- orthorhombic BaInSn (space group Imm2, No. 44): DFT (r2SCAN) unit cell volume 418.0 Å³, number of formula units Z 4
- Ga3B2As4Sb (space group R3m): PET-MAD-S 1.6 (machine-learned potential) volume of the conventional unit cell (hexagonal axes, Z = 3) 600.3 Å³, volume per atom 20.01 Å³